First-principles data

Ni$_{4}$Rh$_{2}$Zn in C2/m by r²SCAN => magnetisation 0.61 T, spin polarisation at Fermi level -60 %
Cl$_{6}$InMnNa$_{2}$ in R3 by r2SCAN+U+rVV10 => magnetisation 0.19 T, spin polarisation at Fermi level -35 %
BaAmCl6 in R-3 by r2SCAN+rVV10 => magnetisation 0.23 T
GaHfNi$_{12}$Zn$_{2}$ in P4/mmm by r²SCAN => magnetisation 0.25 T, spin polarisation at Fermi level -65 %
CoIrNi$_{2}$ in Pmm2 by r²SCAN => magnetisation 1.07 T, spin polarisation at Fermi level -57 %
Ga$_{3}$N$_{8}$Sr$_{8}$ in C2/m by r²SCAN => magnetisation 0.025 T, spin polarisation at Fermi level 49 %
Fe$_{5}$MnNi$_{6}$ in Cmmm by r²SCAN => magnetisation 1.90 T, spin polarisation at Fermi level -54 %
Ag3Mn3TiS8 in R-3m by r²SCAN => magnetisation 0.51 T, spin polarisation at Fermi level 100 %